r2SCAN predicts that Nb4Re2RuW (I4/mmm) has a share of sunlight that a flat surface absorbs of 37 %, a plasmonic quality −ε1/ε2 at 633 nm of 0.00, a reflectance at 633 nm of 62 %, a transmittance of daylight through a film 10 nm thick of 12 %, a contrast of the reflectance between polarisations at 633 nm of 3 points and a mean ε2 of the transitions between bands from 800 to 2500 nm of 46.5.

r²SCAN+rVV10 gives anti-CdI2-type OTi2 (P-3m1) a share of sunlight that a flat surface absorbs of 46 %, a plasmonic quality −ε1/ε2 at 633 nm of 0.00, a reflectance at 633 nm of 53 %, a contrast of the reflectance between polarisations at 633 nm of 5 points and a transmittance of daylight through a film 10 nm thick of 27 %.